DFT results

amorphous Si62Na25Al13 oxide / r²SCAN with HSE06's shift (remark: a learned potential made the glass) / calculated Tauc gap 6.236 eV / refractive index at 633 nm 1.507
amorphous 20.9B2O3·39.2SiO2·34.2CaO·5.7Al2O3 / r²SCAN with HSE06's shift (remark: a learned potential made the glass) / calculated Tauc gap 6.792 eV / refractive index at 633 nm 1.569